Task: estimate the PET-OMat-S (machine-learned potential) result for ZrHfSr<sub>2</sub>N<sub>4</sub> in C2/m.
Answer: unit-cell volume 233.5 Å³ and number of formula units Z 2